β-GaS [P63/mmc]
functional: r2SCAN+rVV10
exfoliation energy: 15.5 meV/Å²
exfoliation energy without the dispersion term: 2.5 meV/Å²

monoclinic HfSeS [#12]
functional: r2SCAN+rVV10
exfoliation energy: 15.8 meV/Å²
exfoliation energy: 62 meV/atom
exfoliation energy from a better stacking: 17.7 meV/Å²

orthorhombic GeSbTe [#52]
functional: r2SCAN+rVV10
exfoliation energy: 19.5 meV/Å²
exfoliation energy: 100 meV/atom
layer ionisation energy: 5.22 eV

monoclinic LiPbVO4 [#11]
functional: r2SCAN+rVV10
exfoliation energy: 39.9 meV/Å²
exfoliation energy: 81 meV/atom
exfoliation energy without relaxing the layer: 57.5 meV/Å²

trigonal Sr2N [#164]
functional: r2SCAN+rVV10
exfoliation energy: 62.0 meV/Å²
exfoliation energy: 260 meV/atom
exfoliation energy from a better stacking: 62.5 meV/Å²
layer states at Fermi level: 0.53 per eV per atom
layer work function: 3.57 eV

monoclinic SbAsO3 [#14]
functional: r2SCAN+rVV10
exfoliation energy: 23.7 meV/Å²
exfoliation energy: 58 meV/atom
layer ionisation energy: 6.26 eV

NiPtS4 [P2/m]
functional: r2SCAN+rVV10
exfoliation energy: 20.0 meV/Å²
exfoliation energy: 68 meV/atom
exfoliation energy from a better stacking: 21.5 meV/Å²

tetragonal Pu2Ti2O5Te2 [#139]
functional: r2SCAN+rVV10
exfoliation energy: 26.7 meV/Å²
exfoliation energy: 37 meV/atom
layer work function: 5.15 eV
layer net moment: 9.99 μB per formula unit
layer thickness between outermost nuclei: 10.25 Å

PtSe2 [P-3m1]
functional: r2SCAN+rVV10
exfoliation energy: 22.1 meV/Å²
exfoliation energy: 89 meV/atom
layer ionisation energy: 5.96 eV

rhombohedral Hf2SbTe2 [#166]
functional: r2SCAN+rVV10
exfoliation energy: 21.9 meV/Å²
exfoliation energy: 61 meV/atom
layer states at Fermi level: 0.33 per eV per atom
layer work function: 4.61 eV
layer thickness between outermost nuclei: 6.85 Å

rhombohedral BaSrPdGa [#160]
functional: r2SCAN+rVV10
exfoliation energy: 34.2 meV/Å²
exfoliation energy: 148 meV/atom
exfoliation energy from a better stacking: 34.7 meV/Å²
layer states at Fermi level: 0.77 per eV per atom
layer work function: 2.75 eV

monoclinic C7H14AgF3O3S4Si [#4]
functional: r2SCAN+rVV10
exfoliation energy: 8.8 meV/Å²
exfoliation energy: 7 meV/atom
layer ionisation energy: 4.79 eV
layer electron affinity: 1.17 eV

monoclinic GeS2 [#14]
functional: r2SCAN+rVV10
exfoliation energy: 10.9 meV/Å²
exfoliation energy: 49 meV/atom
layer ionisation energy: 6.77 eV
layer electron affinity: 3.80 eV
layer thickness between outermost nuclei: 3.57 Å

tetradymite-type Bi2Te2Se [R-3m]
functional: r2SCAN+rVV10
exfoliation energy: 18.0 meV/Å²
depth of a free layer's highest filled level below the vacuum's: 5.656 eV
net moment of a free layer: 0 μB per nm²
calculated excess of a free layer's least direct gap over its band gap: 0.31 eV
calculated excess of a free layer's band gap over the crystal's: 0.61 eV

C7H6AgNO2 [Pna21]
functional: r2SCAN+rVV10
exfoliation energy: 11.8 meV/Å²
exfoliation energy: 10 meV/atom
layer ionisation energy: 4.62 eV
layer electron affinity: 1.87 eV
layer thickness between outermost nuclei: 11.33 Å

3R-TaS2 [R3m]
functional: optB86b-vdW
exfoliation energy: 26.5 meV/Å²